Calculated properties

Calculations on ZrCu2Ga (Fm-3m) with DFT (PBEsol) yield a bulk modulus B of 144 GPa.

Calculations on NaMoAl2F6 (Fm-3m) with HSE06 hybrid DFT yield a frequency of the lowest Γ-point optical mode (negative values denote imaginary frequencies) of -134.7 cm-1.

Calculations on CoCaC (P2_1/c, #14) with r2SCAN meta-GGA yield a stiffness matrix element C11 of 121 GPa, a stiffness matrix element C12 of 74.7 GPa, a stiffness matrix element C13 of 87.6 GPa, a stiffness matrix element C22 of 169 GPa, a stiffness matrix element C23 of 118 GPa and a stiffness matrix element C33 of 200 GPa.

Calculations on negative charge carriers (e⁻) in AlK3F6 (Fm-3m, #225) with HSE06 + SOC yield a S (300 K, doping 1e+18 cm⁻³) of -417 μV K⁻¹, a S (300 K, doping 1e+19 cm⁻³) of -225 μV K⁻¹ and a S (300 K, doping 1e+20 cm⁻³) of -75 μV K⁻¹.